First-principles data

I41/a SrZnF4(001) on P42/nmc ZrO2(001), fit 2 by r2SCAN+rVV10 => work per unit area to separate the interface into two free surfaces 1.43 J m⁻², minimum distance across the interface d<sub>min</sub> 1.91 Å, interface dipole Δ -0.983 eV
CsErZnSe<sub>3</sub> in Cmcm, F<sub>Se</sub> center, 8f site at (0, 0.38, 0.56) by r2SCAN+rVV10 with HSE06 band edges => spectral width of the emission at room temperature (h⁺ capture, initial q = -1) 0.51 eV
TiRu<sub>2</sub>Pt<sub>2</sub>Al<sub>3</sub> in P4mm by GGA-PBEsol => lowest optical-branch frequency at the BZ center (negative for an imaginary mode) 72.27 cm-1
C10H18CaCl2N2O4 in P21/c by r2SCAN+rVV10 => pressure coefficient of the band gap dE_g/dP 45.2 meV/GPa, calculated bandgap volume deformation potential α<sub>V</sub> -0.97 eV, calculated volume deformation potential of the minimum direct band gap -0.82 eV, K 21.5 GPa
Ca2Al2SiO7 in P21 by r²SCAN => elastic tensor component C<sub>44</sub> 79.2 GPa, elastic tensor component C<sub>55</sub> 43.2 GPa, elastic tensor component C<sub>66</sub> 34.8 GPa, elastic tensor component C<sub>15</sub> -0.3 GPa, elastic tensor component C<sub>25</sub> 1.6 GPa, elastic tensor component C<sub>35</sub> -3.6 GPa
Na<sub>3</sub>TlAs<sub>2</sub> in Ibam by r2SCAN+rVV10 => ⟨V<sub>Bader</sub>⟩(Na) 10.8 Å^3, ⟨V<sub>Bader</sub>⟩(Tl) 37.0 Å^3, ⟨V<sub>Bader</sub>⟩(As) 50.0 Å^3
cubic diamond (carbon), (111) surface, slab thickness 10.3 Å, H-passivated by HSE => calculated VBM–CBM gap 3.4 eV; vs observed: bulk C (diamond, Fd-3m): band gap 5.4 eV (298 K)
Ca3Ge2As4 in P21/c by HSE => intrinsic S at T = 600 K (DOS scattering model) 556 μV K⁻¹, intrinsic S at T = 900 K (DOS scattering model) 273 μV K⁻¹
C<sub>8</sub>H<sub>8</sub>Cl<sub>2</sub>CoN<sub>2</sub>S<sub>2</sub> in C2/c by r2SCAN+rVV10 => V<sub>zz</sub>(Cl) 8.15 ×10²¹ V/m², EFG asymmetry parameter η at the Cl site 0.25, magnitude of the Cl quadrupole coupling constant 16.1 MHz, highest ν<sub>NQR</sub>(Cl) 8.14 MHz
Cmc21 Si2N2O(010) on phosphorene, which rearranged by r2SCAN+rVV10 (remark: an idealized interface; this method failed its lab check) => clamped-ion inverse interface capacitance -0.8 m²/F, EOT adder in the frozen-ion approximation -0.3 Å
CaAl2O4 in P21/m, (102) surface by r²SCAN => surface energy 1.3 J m⁻²
C<sub>11</sub>H<sub>14</sub>N<sub>2</sub>O<sub>2</sub> in C2/c by HSE => calculated E<sub>g</sub> (direct) 5.29 eV, calculated electronic band gap E<sub>g</sub> with SOC included 5.23 eV
Ba<sub>2</sub>SiS<sub>4</sub> (barium thiosilicate) in Pnma, holes by HSE06 with spin–orbit coupling => maximum S²σ/τ at room temperature 23 ×10¹⁰ W/(m K² s), maximum S²σ/τ at 600 K 38 ×10¹⁰ W/(m K² s), maximum S²σ/τ at 900 K 44 ×10¹⁰ W/(m K² s)
PbCr<sub>4</sub>Se<sub>8</sub> in R-3m by r2SCAN+rVV10 => μ<sub>0M</sub> 0.39 T, P(E<sub>F</sub>) 67 %
Sn<sub>3</sub>NbS<sub>2</sub>Se<sub>3</sub> in P3m1 by rVV10 => volume 25 A^3/atom
cubic barium stannate in Pm-3m, Sn<sub>i</sub> center by HSE (remark: further charges may be stable) => trap level E<sub>t</sub> − E<sub>v</sub> (4+/3+) 1.58 eV, trap depth E<sub>c</sub> − E<sub>t</sub> (4+/3+) 0.93 eV, trap level E<sub>t</sub> − E<sub>v</sub> (3+/2+) 1.99 eV, trap depth E<sub>c</sub> − E<sub>t</sub> (3+/2+) 0.52 eV, trap level E<sub>t</sub> − E<sub>v</sub> (2+/+) 2.48 eV, trap depth E<sub>c</sub> − E<sub>t</sub> (2+/+) 0.03 eV